Calculations on La2W2O9 (P-1) with HSE06 hybrid DFT yield a net magnetic moment of 0.00 μB/formula unit.
With r²SCAN+rVV10, we obtain for CdZnTe2 (R3m) a total spin moment per formula unit of 0.00 μB.
With r²SCAN+rVV10, we obtain for Au2 Gd1 K1 Sb2 (P-3m1) a magnetic moment per formula unit of 7.11 μB.
Calculations on zinc tantalate (ZnTa2O6) (C2) with DFT (PBEsol) yield a net moment of 0.00 μB/formula unit.
With r2SCAN meta-GGA, we obtain for Eu2 Li1 (I4/mmm) a total magnetic moment per formula unit of 0.00 Bohr magnetons.
With r2SCAN meta-GGA, we obtain for Ba1 Se4 Tm2 (Pnma) (remark: 4f moments left out) a net magnetic moment of 0.00 μB per formula unit.
Calculations on Ca1 La2 O6 Zr1 (P21/c) with r²SCANh yield a total magnetic moment of 0.00 μB per formula unit.
Calculations on Cu3Be2B6O14 (P-43m) with r²SCAN+U (remark: the magnetic order is undecided) yield a total magnetic moment of 0.00 μB/formula unit.
Calculations on NaPbBiCl6 (P-6) with r²SCAN+rVV10 yield a magnetic moment of 0.00 μB/formula unit.
Calculations on Al6 Co6 Nb2 Ta1 W1 (I4mm) with DFT (PBEsol) (remark: another spin order may be lower) yield a net magnetic moment of 1.87 μB/formula unit.
With DFT (PBEsol), we obtain for Mg1 Rh2 Sn1 (Fm-3m) a total spin moment per formula unit of 0.00 μB.
With r2SCAN meta-GGA, we obtain for Ba4 I2 O3 (Ibam) a total spin moment per formula unit of 0.00 μB.
Calculations on Bi2 Cs1 Ir2 (I4/mmm) with r2SCAN meta-GGA yield a net magnetic moment of 0.00 μB/formula unit.
With r²SCAN+rVV10, we obtain for Br4 Hg1 Tl3 (P4/mmm) a magnetic moment of 0.00 μB/formula unit.
With r²SCAN+rVV10, we obtain for Ge3 Sn1 (P-4m2) a total magnetic moment of 0.00 μB per formula unit.
Calculations on Br1 Cr1 I2 (Amm2) with PBEsol+SOC (remark: not the ground state) yield a net moment of 3.01 μB/formula unit.
With r2SCAN meta-GGA, we obtain for Hf1 N2 Y1 (Pmmn) a total magnetic moment per formula unit of 0.00 μB.
Calculations on Fe3 Ni2 (Pmna) with HSE06 hybrid DFT (remark: doubtful: the cells may be in different spin or electronic states, so their differences needn't come from the stated change) yield a net moment per formula unit of 10.15 μB.
With r2SCAN meta-GGA, we obtain for Be3 Ru1 (I4mm) a magnetic moment of 0.00 μB per formula unit.
With r2SCAN meta-GGA, we obtain for Bi2 O9 Sb2 Sr1 (I4/mmm) a net magnetic moment of 0.00 μB per formula unit.
Calculations on Cs3InAs2 (Pbca) with r²SCAN+rVV10 yield a magnetic moment per formula unit of 0.00 μB.
With r2SCAN meta-GGA, we obtain for Mg1 O8 P2 Si1 (C2/m) a magnetic moment per formula unit of 0.00 μB.
With r2SCAN meta-GGA, we obtain for Ba1 Pd3 Si5 (P21/m) a total magnetic moment of 0.00 μB/formula unit.
With r2SCAN meta-GGA, we obtain for magnesium tetrafluoroborate (Mg(BF4)2) (P-3m1) a total magnetic moment of 0.00 μB per formula unit.
Calculations on Co3 Fe1 Ni3 Pt1 (P4mm) with DFT (PBE) (remark: another spin order may be lower) yield a total magnetic moment of 10.15 μB per formula unit.
Calculations on Co8 Ga7 Ge5 (P1) with r2SCAN meta-GGA (remark: the magnetic order is undecided) yield a net magnetic moment of 0.91 μB/formula unit.
Calculations on Lu2 S1 Se2 (Immm) with rev-vdW-DF2 yield a magnetic moment of 0.00 μB per formula unit.
Calculations on CoPt3 (I4/mmm) with PBEsol+SOC yield a total spin moment per formula unit of 2.56 μB.
With HSE06 hybrid DFT, we obtain for orthorhombic perovskite yttrium scandate a total spin moment of 0.00 μB per formula unit.
With r2SCAN meta-GGA, we obtain for Ni2 Rh1 Zn1 (I4/mmm) a net moment per formula unit of 1.5 μB.
Calculations on K2Y2ZnO5 (P3m1) with HSE06 hybrid DFT yield a total magnetic moment of 0.00 μB/formula unit.
Calculations on Li5 N1 S1 (P63/mmc) with r²SCAN+rVV10 yield a magnetic moment per formula unit of 0.00 μB.